Calculated properties

We ran DFT (PBEsol) on RuBe4 (space group Cmcm, orthorhombic) and found that its B_0 is 174 GPa.

When Mn3FeNi6 (space group Pm, monoclinic) is calculated with r2SCAN meta-GGA, the B_0 is 175 GPa.

We ran MACE-MPA-0 (machine-learned potential) on YTi3O6 (space group R3, rhombohedral) and found that its B_0 is 184 GPa.

When ScCu4Ag (space group F-43m) is calculated with r2SCAN meta-GGA, the B_0 is 132 GPa.

When Y6GeC2S3 (space group C2/m, monoclinic) is calculated with r2SCAN meta-GGA, the B_0 is 94 GPa.

We ran r2SCAN meta-GGA on EuPdPb2 (space group Cmcm, orthorhombic) and found that its B_0 is 57 GPa.

When TaWSiC3 (space group Cm, monoclinic) is calculated with r2SCAN meta-GGA, the B_0 is 233 GPa.

We ran r2SCAN+rVV10 on In2ZrS3 (space group P21/m) and found that its B_0 is 26 GPa.